First-principles data

crystal; space group; functional; result
Ga18Se17 (gallium selenide); C2/m; r2SCAN+rVV10; "unit cell volume 3461 Å³; number of atoms in the cell 140"
Sc3Al2InN6 (scandium aluminum indium nitride); C2/m; SevenNet-0 (machine-learned potential); "unit-cell volume 261.2 Å³; number of formula units Z 2"
AlB2-type ScB2; -; HISS; "volume of the conventional unit cell 29.71 Å³; number of formula units Z 1"
SrNiSi2 (strontium nickel silicide); R-3m; MACE-MPA-0 (machine-learned potential); "unit cell volume (hexagonal axes) 229.3 Å³; number of atoms in the cell 12"
K2PtAs2 (potassium platinum arsenide); Cmmm; PBE; "cell volume (10 atoms) 288.0 Å³; volume per atom 28.80 Å³"
Ti-Pd-In compound Ti4Pd2In5; P2/m; r²SCAN; "cell volume (Z = 1) 209.3 Å³; volume per atom 19.03 Å³"
BaMg2Sb2; Cmc21; PBEsol; volume of the conventional unit cell (20 atoms) 606.5 Å³
Ba2(O2)F2; C2/m; r²SCAN; unit-cell volume (Z = 2) 216.2 Å³
TlCuSbTe3; P2_1/m; r2SCAN+rVV10; "unit cell volume 364.2 Å³; number of atoms in the cell 12"
ZnGa2SnN4 (zinc gallium tin nitride); Pmn2_1; r²SCAN; "cell volume V 197.9 Å³; number of formula units Z 2"
HfSnO4 (hafnium tin oxide); Cmmm; LDA; unit-cell volume (12 atoms) 145.9 Å³
NaZnNi2O4; C2/m; r²SCAN; "unit-cell volume 303.0 Å³; number of formula units Z 4"